Simulation summary

With r2SCAN, we obtain for tetragonal Hf5Ru4In (#123) a permittivity at 633 nm (ε1) of 4.5 and a permittivity at 633 nm (ε2) of 25.
With r2SCAN, we obtain for tetragonal Sc2IrGa (#123) a permittivity at 633 nm (ε1) of -1.9 and a permittivity at 633 nm (ε2) of 21.